crystal	symmetry	case	method	remark	result
tetragonal SrRh₂InSi	P4/nmm	-	DFT (r2SCAN)	-	average interband contribution to Im(ε) in the 800–2500 nm range 37
Tm3B5O12	Pmna	Zr on Tm's site, site 4e at 0.13 0 0	r2SCAN with HSE06 band edges	-	number of unpaired electrons outside 4f shells in charge state +1 0.00; number of unpaired electrons outside 4f shells in charge state 0 1
triclinic Tl₂SiS₃	P-1	Siᵢ	hybrid DFT (HSE06)	further charges may be stable	(3+/4+) thermodynamic transition level above the valence band edge 0.58 eV; (3+/4+) thermodynamic transition level below the conduction band edge 2.06 eV; (2+/3+) thermodynamic transition level above the valence band edge 0.65 eV; (2+/3+) thermodynamic transition level below the conduction band edge 1.99 eV; (+/2+) thermodynamic transition level above the valence band edge 1.20 eV; (+/2+) thermodynamic transition level below the conduction band edge 1.44 eV
SmB6O8[B(OH)3](OH)5	P-1	-	r2SCAN+rVV10	-	stiffness coefficient c11 151 GPa; stiffness coefficient c12 34.7 GPa; stiffness coefficient c13 16.3 GPa; stiffness coefficient c22 97.4 GPa; stiffness coefficient c23 16.6 GPa; stiffness coefficient c33 56.3 GPa